Task: estimate the r2SCAN meta-GGA result for NiTa8C4S8 in R-3m, No. 166.
Answer: modulus of elasticity in shear 67 GPa

Task: estimate the r2SCAN+U result for NaAlW2O8 in C2/c, No. 15.
Answer: modulus of elasticity in shear 24 GPa and elastic modulus (E) 61 GPa

Q: What does r2SCAN+rVV10 give for C9H10Br2O in P-1, No. 2?
A: The modulus of elasticity in shear is 5.7 GPa, the elastic modulus (E) is 14.9 GPa, the Poisson ratio is 0.31, the volumetric mass density is 2.06 g/cm³, the inverse volume compressibility is 12.8 GPa and the A^U is 1.9.

Task: estimate the r2SCAN+U result for NiAl2TeO6 in C2/c, No. 15.
Answer: modulus of elasticity in shear 61.3 GPa, elastic modulus (E) 157 GPa, Poisson ratio 0.28, volumetric mass density 4.89 g/cm³, inverse volume compressibility 119 GPa and A^U 0.68

Task: estimate the r2SCAN meta-GGA result for Mn in Im-3m, No. 229.
Answer: modulus of elasticity in shear 54.4 GPa, elastic modulus (E) 133 GPa, Poisson ratio 0.22, volumetric mass density 6.10 g/cm³ and A^U 2.1
In experiments on it, the density is 6.3 g/cm³ (δ (bcc), high-temperature phase, listed under 20 C). In experiments on Mn (A12, I-43m), the Poisson's ratio is 0.236. In experiments on Mn (I-43m), the shear modulus is 76.5 GPa and the Young's modulus is 200 GPa (293 K).

Q: What does r2SCAN meta-GGA give for V6FeRu in Cmmm, No. 65?
A: The modulus of elasticity in shear is 87.5 GPa, the elastic modulus (E) is 225 GPa, the Poisson ratio is 0.28, the volumetric mass density is 7.50 g/cm³, the inverse volume compressibility is 173 GPa and the A^U is 0.69.

Q: What does r2SCAN meta-GGA give for Sc2ZrIr3 in P4/mmm, No. 123?
A: The modulus of elasticity in shear is 76.0 GPa, the elastic modulus (E) is 200 GPa, the Poisson ratio is 0.31, the volumetric mass density is 12.3 g/cm³, the inverse volume compressibility is 178 GPa and the A^U is 0.06.

Task: estimate the r2SCAN meta-GGA result for Fe5Rh4Pt in P4/mmm, No. 123.
Answer: modulus of elasticity in shear 57.2 GPa, elastic modulus (E) 157 GPa, Poisson ratio 0.38, volumetric mass density 10.9 g/cm³, inverse volume compressibility 211 GPa and A^U 4.5

Task: estimate the r2SCAN meta-GGA result for SrRhPtGa2 in I-4m2, No. 119.
Answer: modulus of elasticity in shear 47.6 GPa, elastic modulus (E) 121 GPa, Poisson ratio 0.27, volumetric mass density 9.00 g/cm³, inverse volume compressibility 86.4 GPa and A^U 0.28

Q: What does r2SCAN+U give for CaYMo2O8 in I-4, No. 82?
A: The modulus of elasticity in shear is 35.9 GPa, the elastic modulus (E) is 97.2 GPa, the Poisson ratio is 0.35, the volumetric mass density is 4.92 g/cm³, the inverse volume compressibility is 108 GPa and the A^U is 2.9.

Q: What does r2SCAN meta-GGA give for Ag5Au4Ge in P4/mmm, No. 123?
A: The modulus of elasticity in shear is 13.0 GPa, the elastic modulus (E) is 37.5 GPa, the Poisson ratio is 0.45, the volumetric mass density is 13.3 g/cm³, the inverse volume compressibility is 116 GPa and the A^U is 2.6.

Task: estimate the r2SCAN meta-GGA result for La3Ga5O12 in Ia-3d.
Answer: modulus of elasticity in shear 76 GPa and elastic modulus (E) 197 GPa

Task: estimate the r2SCAN+rVV10 result for Y4GeTe2Se in P2/m, No. 10.
Answer: modulus of elasticity in shear 44.4 GPa, elastic modulus (E) 110 GPa, Poisson ratio 0.24, volumetric mass density 5.91 g/cm³, inverse volume compressibility 71.0 GPa and A^U 1.1

Q: What does r2SCAN meta-GGA give for FeAl2Se4 in I-4, No. 82?
A: The modulus of elasticity in shear is 18.9 GPa, the elastic modulus (E) is 49.1 GPa, the Poisson ratio is 0.30, the volumetric mass density is 4.12 g/cm³, the inverse volume compressibility is 41.5 GPa and the A^U is 2.7.

Task: estimate the r2SCAN meta-GGA result for YbGa2 in P63/mmc.
Answer: modulus of elasticity in shear 50.6 GPa, elastic modulus (E) 120 GPa, Poisson ratio 0.19, volumetric mass density 8.61 g/cm³, inverse volume compressibility 62.7 GPa and A^U 0.58

Q: What does r2SCAN+rVV10 give for NiPtTe4 in P2/m, No. 10?
A: The modulus of elasticity in shear is 31.9 GPa, the elastic modulus (E) is 80.4 GPa, the Poisson ratio is 0.26, the volumetric mass density is 8.88 g/cm³, the inverse volume compressibility is 48.1 GPa and the A^U is 2.1.

Task: estimate the r2SCAN meta-GGA result for Fe7Co in Pmmm, No. 47.
Answer: modulus of elasticity in shear 76.1 GPa, elastic modulus (E) 200 GPa, Poisson ratio 0.32, volumetric mass density 8.05 g/cm³ and A^U 0.99

Q: What does r2SCAN meta-GGA give for CrB-type VB in Cmcm, No. 63?
A: The modulus of elasticity in shear is 247 GPa and the elastic modulus (E) is 577 GPa.

Task: estimate the r2SCAN meta-GGA result for WRu3Ga2 in P4/mmm.
Answer: modulus of elasticity in shear 93.9 GPa, elastic modulus (E) 250 GPa, Poisson ratio 0.33, volumetric mass density 12.4 g/cm³, inverse volume compressibility 247 GPa and A^U 0.61

Task: estimate the r2SCAN meta-GGA result for Cu2Se3S in Pm, No. 6.
Answer: modulus of elasticity in shear 28.4 GPa, elastic modulus (E) 75.6 GPa, Poisson ratio 0.33, volumetric mass density 5.84 g/cm³, inverse volume compressibility 74.0 GPa and A^U 0.78

Q: What does r2SCAN meta-GGA give for Ni5Ge3 in C2/c?
A: The modulus of elasticity in shear is 64.8 GPa, the elastic modulus (E) is 173 GPa, the Poisson ratio is 0.34, the volumetric mass density is 8.77 g/cm³ and the inverse volume compressibility is 177 GPa.

Task: estimate the r2SCAN meta-GGA result for Sc3NiSi3 in C2/m, No. 12.
Answer: modulus of elasticity in shear 77.4 GPa, elastic modulus (E) 191 GPa, Poisson ratio 0.23, volumetric mass density 3.95 g/cm³, inverse volume compressibility 119 GPa and A^U 0.06

Q: What does r2SCAN meta-GGA give for CsC2N5 in C2/c?
A: The modulus of elasticity in shear is 6.3 GPa, the elastic modulus (E) is 16.6 GPa, the Poisson ratio is 0.31, the volumetric mass density is 2.72 g/cm³, the inverse volume compressibility is 13.4 GPa and the A^U is 2.3.

Q: What does r2SCAN meta-GGA give for BaIrGa4 in Pmma?
A: The modulus of elasticity in shear is 32.6 GPa, the elastic modulus (E) is 83.2 GPa, the Poisson ratio is 0.28, the volumetric mass density is 7.93 g/cm³, the inverse volume compressibility is 60.5 GPa and the A^U is 0.76.

Q: What does r2SCAN meta-GGA give for TiV2Pt in Ama2, No. 40?
A: The modulus of elasticity in shear is 103 GPa, the elastic modulus (E) is 262 GPa, the Poisson ratio is 0.27, the volumetric mass density is 9.95 g/cm³ and the inverse volume compressibility is 188 GPa.

Q: What does r2SCAN meta-GGA give for MnFeRu4Ga2 in P4/mmm, No. 123?
A: The modulus of elasticity in shear is 125 GPa, the elastic modulus (E) is 318 GPa, the Poisson ratio is 0.27, the volumetric mass density is 10.3 g/cm³, the inverse volume compressibility is 231 GPa and the A^U is 0.43.

Q: What does r2SCAN meta-GGA give for MnFe2Ge3 in Cmmm, No. 65?
A: The modulus of elasticity in shear is 72 GPa and the elastic modulus (E) is 176 GPa.

Task: estimate the r2SCAN meta-GGA result for LaY3S4 in Cmmm, No. 65.
Answer: modulus of elasticity in shear 44.8 GPa, elastic modulus (E) 116 GPa, Poisson ratio 0.30, volumetric mass density 4.99 g/cm³, inverse volume compressibility 95.3 GPa and A^U 2.8

Q: What does r2SCAN meta-GGA give for ScTiRuO6 in P-31c, No. 163?
A: The modulus of elasticity in shear is 89.9 GPa, the elastic modulus (E) is 232 GPa, the Poisson ratio is 0.29, the volumetric mass density is 4.82 g/cm³, the inverse volume compressibility is 181 GPa and the A^U is 0.27.

Task: estimate the r2SCAN meta-GGA result for LaBi2O4I in P4/mmm, No. 123.
Answer: modulus of elasticity in shear 35.2 GPa, elastic modulus (E) 89.7 GPa, Poisson ratio 0.27, volumetric mass density 7.89 g/cm³, inverse volume compressibility 60.4 GPa and A^U 1.3

Task: estimate the r2SCAN meta-GGA result for MgAg4 in C2/m, No. 12.
Answer: modulus of elasticity in shear 28.0 GPa, elastic modulus (E) 75.9 GPa, Poisson ratio 0.36, volumetric mass density 8.64 g/cm³, inverse volume compressibility 88.8 GPa and A^U 2.6

Task: estimate the r2SCAN meta-GGA result for Ti3W2B4 in Immm, No. 71.
Answer: modulus of elasticity in shear 172 GPa and elastic modulus (E) 422 GPa